Computed values

r2SCAN+rVV10 run on non-crystalline In0.59Hf0.3Sn0.11O1.71 (remark: a learned potential made the glass; this method failed its lab check; its conductivities tend to be low) finished: κAF(300 K) = 0.798 W/(m K), heat diffusivity at room temperature = 0.321 mm²/s
LDA run on AlBNP [No. 25] finished: DOS near EF (about ±0.2 eV) = 0.164 states/eV per atom, mean carrier speed at the Fermi energy = 8.489 10⁵ m/s